First-principles data

## FePt9Zn2 (P4/mmm)
r2SCAN results
elastic stiffness constant C$_{11}$: 318 GPa
elastic stiffness constant C$_{12}$: 199 GPa
elastic stiffness constant C$_{13}$: 204 GPa
elastic stiffness constant C$_{33}$: 312 GPa
elastic stiffness constant C$_{44}$: 104 GPa
elastic stiffness constant C$_{66}$: 105 GPa

## hcp rhodium metal (P6$_3$/mmc, No. 194)
PBEsol+DMFT results
largest screened d-shell local moment in the paramagnetic phase: 0.170 μB
largest instantaneous d-electron local moment: 1.333 μB
mass enhancement m*/m: 1.252

## Nb$_2$Fe$_3$Al (P6$_3$/mmc, No. 194)
r2SCAN results
bulk modulus: 178 GPa

## Mn$_3$Fe$_4$ (I4/mmm, No. 139)
MEAM (force field) results
elastic modulus C$_{44}$: 100.1 GPa
ν (Hill average): 0.302
longitudinal acoustic velocity (polycrystalline average): 5.619 km/s
transverse acoustic velocity v$_T$ in polycrystalline form: 2.994 km/s
Debye temperature from elastic constants: 435.0 K

## CaRh$_3$GaSi (P$\bar{6}$m2, No. 187)
r2SCAN results
calculated bandgap: 0.00 eV

## Li$_4$Fe$_3$AlO$_8$ (R$\bar{3}$m, No. 166)
r2SCAN+U results
volume: 8.9 Å^3/atom

## Ba$_4$IrGa$_3$ (Pmm2, No. 25)
r2SCAN results
N(E$_F$) including spin-orbit coupling: 0.78 per eV per atom

## BaHfSeS2 (P4/mmm)
r2SCAN+rVV10 results
volume: 25.8 Å^3/atom

## C$_{10}$H$_{13}$N$_5$O$_4$ (P2$_1$, No. 4)
r2SCAN+rVV10 results
volume: 8.5 Å^3/atom

## K$_4$Np$_3$S$_8$ (R$\bar{3}$m, No. 166)
r2SCAN+rVV10 results
magnetic moment: 0.00 μB/atom

## Dy$_6$Ni$_2$Ga (Immm, No. 71)
r2SCAN results
Re(ε) at 633 nm: -4.0
imaginary part of the relative permittivity at 633 nm: 20

## Na$_5$ReO$_6$ (C2/m, No. 12), electron transport
HSE06 with spin–orbit coupling results
S (900 K, doping 1e+18 cm⁻³): -788 μV K⁻¹
S (900 K, doping 1e+19 cm⁻³): -589 μV K⁻¹
S (900 K, doping 1e+20 cm⁻³): -391 μV K⁻¹
S (900 K, doping 1e+21 cm⁻³): -194 μV K⁻¹

## Ag$_2$Te (silver(I) telluride) (P2$_1$2$_1$2$_1$, No. 19)
r2SCAN results
N(E$_F$): 0.013 per eV per atom

## Rb$_2$AgNbS$_4$ (Fddd, No. 70), Fe at the Nb position
r2SCAN+rVV10 with HSE06 band edges results
zero-phonon line for electron capture in charge state 0: 1.63 eV
d$_{FC}$ (electron capture, initial charge state 0): 0.46 eV
average phonon energy for electron capture in charge state 0: 38 meV
Huang–Rhys factor (lower bound) for electron capture in the 0 charge state: 12.2
classical electron capture barrier for charge state 0: 0.74 eV
peak photon energy emitted if electron capture by the 0 charge state is radiative: 1.17 eV

## hexagonal close-packed lanthanum
r2SCAN results
elastic modulus C$_{13}$: 16.19 GPa
elastic modulus C$_{33}$: 46.57 GPa
elastic modulus C$_{44}$: 7.40 GPa
ν (Hill average): 0.312
longitudinal acoustic velocity (polycrystalline average): 2.521 km/s
transverse acoustic velocity v$_T$ in polycrystalline form: 1.317 km/s
observed: La (hexagonal, P63/mmc): longitudinal speed of sound = 2770 m/s (293 K); La (α, P63/mmc): transverse speed of sound = 1540 m/s; La (α, dhcp, P63/mmc): Poisson's ratio = 0.28

## Rb$_2$SrMgI$_6$ (R$\bar{3}$, No. 148)
r2SCAN+rVV10 results
distance to the convex hull: 45 meV/atom
cohesive energy: 3.02 eV atom⁻¹
crystallographic density D$_x$: 4.04 g/cm³
heat of formation with spin-orbit effects included: -1.591 eV atom⁻¹

## Na$_2$TaBiO$_6$ (R3, No. 146), Ge at the Bi position, substituted fraction x = 1/4
r2SCAN results
lattice parameter a: 5.511 Å
c-axis lattice parameter: 13.64 Å
average distance from the dopant site to its 6 nearest neighbors: 1.910 Å
relative variation of the volume per atom: -3.431 %

## MnFeSb (F$\bar{4}$3m, No. 216)
r2SCAN results
ε″ (interband, 3 eV): 11
ε″ (interband, 5 eV): 13

## Ta2Co2AlSb (I-42d)
r2SCAN results
B/G: 1.75
P-wave velocity V$_P$: 5.53 km/s
transverse wave speed c$_T$: 3.15 km/s
average elastic wave velocity v$_m$: 3.50 km/s
Debye temperature θ$_D$: 410 K
κ$_{ph}$,min: 1.0 W/m·K

## Ta$_6$RhPd (Pm$\bar{3}$, No. 200)
r2SCAN results
number of electrons in occupied 5d states per Ta atom: 4.0
centre of gravity of the occupied Ta 5d states with respect to the Fermi energy: -2.44 eV
number of electrons in occupied 4d states per Rh atom: 8.1
centre of gravity of the occupied Rh 4d states with respect to the Fermi energy: -3.41 eV
number of electrons in occupied 4d states per Pd atom: 9.0
centre of gravity of the occupied Pd 4d states with respect to the Fermi energy: -4.33 eV

## SrPd$_2$Al (Pmmn, No. 59)
r2SCAN results
phonon energy at which the cumulative resistivity at 77 K reaches 50% of its total: 10 meV

## C$_4$H$_8$N$_{10}$O$_6$ (P$\bar{1}$, No. 2)
r2SCAN+rVV10 results
shortest H–N bond length: 1.02 Å
shortest O–N bond length: 1.22 Å
shortest C–N bond length: 1.31 Å
d$_{NN}$(N–N): 1.32 Å

## TiS$_2$Br$_2$ (C2/m, No. 12)
rev-vdW-DF2 results
calculated bandgap: 0.88 eV

## KAs$_4$O$_6$(N$_3$) (P6/mmm, No. 191)
r2SCAN results
average Bader volume of K: 20.5 Å3
average Bader volume of As: 18.1 Å3
average Bader volume of O: 15.0 Å3
average Bader volume of N: 14.7 Å3